- tetragonal MgMoO₄ (space group I4₁/amd), electrons: HSE06 + spin-orbit coupling thermoelectric power (TEP) at 600 K with doping of 1e+18 per cubic centimetre -675 μV/K, thermoelectric power (TEP) at 600 K with doping of 1e+19 per cubic centimetre -478 μV/K, thermoelectric power (TEP) at 600 K with doping of 1e+20 per cubic centimetre -287 μV/K, thermoelectric power (TEP) at 600 K with doping of 1e+21 per cubic centimetre -142 μV/K
- cubic ordered Mg₀.₇₅Zn₀.₂₅O (space group Pm3̄m), electrons: r²SCAN + spin-orbit coupling thermoelectric power (TEP) at 600 K with doping of 1e+18 per cubic centimetre -430 μV/K, thermoelectric power (TEP) at 600 K with doping of 1e+19 per cubic centimetre -238 μV/K, thermoelectric power (TEP) at 600 K with doping of 1e+20 per cubic centimetre -84 μV/K
- monoclinic P₃Sr (space group C2/m), electrons: HSE06 + spin-orbit coupling thermoelectric power (TEP) at 600 K with doping of 1e+18 per cubic centimetre -222 μV/K, thermoelectric power (TEP) at 600 K with doping of 1e+19 per cubic centimetre -192 μV/K, thermoelectric power (TEP) at 600 K with doping of 1e+20 per cubic centimetre -93 μV/K
- AgBF4 (space group Pnma), holes: r²SCAN + spin-orbit coupling (remark: The holes are so heavy that they may hop rather than move in bands, which the calculation assumes) thermoelectric power (TEP) at 600 K with doping of 1e+18 per cubic centimetre 882 μV/K, thermoelectric power (TEP) at 600 K with doping of 1e+19 per cubic centimetre 683 μV/K, thermoelectric power (TEP) at 600 K with doping of 1e+20 per cubic centimetre 485 μV/K, thermoelectric power (TEP) at 600 K with doping of 1e+21 per cubic centimetre 286 μV/K
- monoclinic BiInS₃ (space group P2₁/m), electrons: HSE06 + spin-orbit coupling thermoelectric power (TEP) at 600 K with doping of 1e+18 per cubic centimetre -500 μV/K, thermoelectric power (TEP) at 600 K with doping of 1e+19 per cubic centimetre -305 μV/K, thermoelectric power (TEP) at 600 K with doping of 1e+20 per cubic centimetre -140 μV/K, thermoelectric power (TEP) at 600 K with doping of 1e+21 per cubic centimetre -34 μV/K
- Ca2Nb2O7 (space group Fd-3m), holes: HSE06 + spin-orbit coupling thermoelectric power (TEP) at 600 K with doping of 1e+18 per cubic centimetre 779 μV/K, thermoelectric power (TEP) at 600 K with doping of 1e+19 per cubic centimetre 581 μV/K, thermoelectric power (TEP) at 600 K with doping of 1e+20 per cubic centimetre 383 μV/K, thermoelectric power (TEP) at 600 K with doping of 1e+21 per cubic centimetre 191 μV/K
- tetragonal FK₃O₄Se (space group I4/mcm), electrons: HSE06 + spin-orbit coupling thermoelectric power (TEP) at 600 K with doping of 1e+18 per cubic centimetre -517 μV/K, thermoelectric power (TEP) at 600 K with doping of 1e+19 per cubic centimetre -321 μV/K, thermoelectric power (TEP) at 600 K with doping of 1e+20 per cubic centimetre -143 μV/K
- orthorhombic BiF₅N₂ (space group Immm), holes: r²SCAN + spin-orbit coupling (remark: The holes are so heavy that they may hop rather than move in bands, which the calculation assumes) thermoelectric power (TEP) at 600 K with doping of 1e+18 per cubic centimetre 858 μV/K, thermoelectric power (TEP) at 600 K with doping of 1e+19 per cubic centimetre 660 μV/K, thermoelectric power (TEP) at 600 K with doping of 1e+20 per cubic centimetre 461 μV/K, thermoelectric power (TEP) at 600 K with doping of 1e+21 per cubic centimetre 260 μV/K
- monoclinic Ba₂NSbZn (space group P2₁/m), holes: HSE06 + spin-orbit coupling thermoelectric power (TEP) at 600 K with doping of 1e+18 per cubic centimetre 546 μV/K, thermoelectric power (TEP) at 600 K with doping of 1e+19 per cubic centimetre 348 μV/K, thermoelectric power (TEP) at 600 K with doping of 1e+20 per cubic centimetre 161 μV/K, thermoelectric power (TEP) at 600 K with doping of 1e+21 per cubic centimetre 31 μV/K
- trigonal Ga₃O₁₄SbSi₂Sr₃ (space group P321), electrons: r²SCAN + spin-orbit coupling thermoelectric power (TEP) at 600 K with doping of 1e+18 per cubic centimetre -479 μV/K, thermoelectric power (TEP) at 600 K with doping of 1e+19 per cubic centimetre -284 μV/K, thermoelectric power (TEP) at 600 K with doping of 1e+20 per cubic centimetre -114 μV/K
- tetragonal Ga₂Te₅ (space group I4/m), holes: r²SCAN + spin-orbit coupling (remark: The undoped crystal's own electrons and holes change the coefficient by 10 μV/K or more up to 10¹⁸ per cm³ at 900 K, and the second set's often at heavier doping and lower temperature too. Those values hang on the gap, and on giving electrons and holes the same relaxation time. r2SCAN usually makes a gap too narrow. HSE06 gives these bands a gap of 1.44 eV) thermoelectric power (TEP) at 600 K with doping of 1e+18 per cubic centimetre 690 μV/K, thermoelectric power (TEP) at 600 K with doping of 1e+19 per cubic centimetre 492 μV/K, thermoelectric power (TEP) at 600 K with doping of 1e+20 per cubic centimetre 293 μV/K, thermoelectric power (TEP) at 600 K with doping of 1e+21 per cubic centimetre 100 μV/K
- thortveitite-type Mg₂O₇P₂, holes: r²SCAN + spin-orbit coupling thermoelectric power (TEP) at 600 K with doping of 1e+18 per cubic centimetre 739 μV/K, thermoelectric power (TEP) at 600 K with doping of 1e+19 per cubic centimetre 541 μV/K, thermoelectric power (TEP) at 600 K with doping of 1e+20 per cubic centimetre 344 μV/K, thermoelectric power (TEP) at 600 K with doping of 1e+21 per cubic centimetre 162 μV/K
- ZrCuSiAs-type LaZnAsO (space group P4/nmm), holes: HSE06 + spin-orbit coupling thermoelectric power (TEP) at 600 K with doping of 1e+18 per cubic centimetre 590 μV/K, thermoelectric power (TEP) at 600 K with doping of 1e+19 per cubic centimetre 394 μV/K, thermoelectric power (TEP) at 600 K with doping of 1e+20 per cubic centimetre 217 μV/K, thermoelectric power (TEP) at 600 K with doping of 1e+21 per cubic centimetre 78 μV/K
- Ga4As3N (space group P-43m), electrons: r²SCAN + spin-orbit coupling (remark: The undoped crystal's own electrons and holes change the coefficient by 10 μV/K or more up to 10²⁰ per cm³ at 300 K, up to 10²⁰ at 600 K and up to 10²⁰ at 900 K, and the second set's often at heavier doping and lower temperature too. Those values, of which some even have their sign reversed, hang on the overlap, and on giving electrons and holes the same relaxation time. r2SCAN can close a real gap. HSE06 gives these bands no gap) thermoelectric power (TEP) at 600 K with doping of 1e+18 per cubic centimetre 23 μV/K, thermoelectric power (TEP) at 600 K with doping of 1e+19 per cubic centimetre 21 μV/K, thermoelectric power (TEP) at 600 K with doping of 1e+20 per cubic centimetre -6 μV/K
- tetragonal Li₈N₂Se (space group I4₁md), electrons: HSE06 + spin-orbit coupling thermoelectric power (TEP) at 600 K with doping of 1e+18 per cubic centimetre -448 μV/K, thermoelectric power (TEP) at 600 K with doping of 1e+19 per cubic centimetre -254 μV/K, thermoelectric power (TEP) at 600 K with doping of 1e+20 per cubic centimetre -99 μV/K
- Ge7Si25 (space group P1), holes: r²SCAN + spin-orbit coupling (remark: The undoped crystal's own electrons and holes change the coefficient by 10 μV/K or more up to 10¹⁸ per cm³ at 600 K and up to 10¹⁹ at 900 K, and the second set's often at heavier doping and lower temperature too. Those values hang on the gap, and on giving electrons and holes the same relaxation time. r2SCAN usually makes a gap too narrow. HSE06 gives these bands a gap of 1.03 eV) thermoelectric power (TEP) at 600 K with doping of 1e+18 per cubic centimetre 551 μV/K, thermoelectric power (TEP) at 600 K with doping of 1e+19 per cubic centimetre 367 μV/K, thermoelectric power (TEP) at 600 K with doping of 1e+20 per cubic centimetre 190 μV/K, thermoelectric power (TEP) at 600 K with doping of 1e+21 per cubic centimetre 63 μV/K
- Sr2ZnTeO6 (space group C2/m), electrons: HSE06 + spin-orbit coupling thermoelectric power (TEP) at 600 K with doping of 1e+18 per cubic centimetre -447 μV/K, thermoelectric power (TEP) at 600 K with doping of 1e+19 per cubic centimetre -253 μV/K, thermoelectric power (TEP) at 600 K with doping of 1e+20 per cubic centimetre -93 μV/K
- orthorhombic S₃Zr (space group Cmcm), holes: HSE06 + spin-orbit coupling thermoelectric power (TEP) at 600 K with doping of 1e+18 per cubic centimetre 700 μV/K, thermoelectric power (TEP) at 600 K with doping of 1e+19 per cubic centimetre 502 μV/K, thermoelectric power (TEP) at 600 K with doping of 1e+20 per cubic centimetre 312 μV/K, thermoelectric power (TEP) at 600 K with doping of 1e+21 per cubic centimetre 152 μV/K